First-principles data

| Compound | Space group | System | Method | Result |
|---|---|---|---|---|
| monoclinic CoTi2Se4 | C2/m | temperature: 600 | self-consistent phonons (a learned potential corrected by r2SCAN, on DFT's structure as the potential relaxed it when warm) | vibrational entropy at 600 K from SCPH with an r2SCAN-corrected machine-learning potential 354.9 J/(mol K); lowest temperature of dynamical stability from SCPH with an r2SCAN-corrected MLIP 0.0 K; anharmonicity score at 600 K for classical nuclei from SCPH with an r²SCAN-corrected ML potential 0.35 |
| Ag3Hg2AsI4 | I-4m2 | temperature: 600 | self-consistent phonons (a learned potential corrected by r2SCAN, on DFT's structure as the potential relaxed it when warm) | vibrational entropy at 600 K from SCPH with an r2SCAN-corrected machine-learning potential 718 J/(mol K); anharmonicity score at 600 K for classical nuclei from SCPH with an r²SCAN-corrected ML potential 0.55 |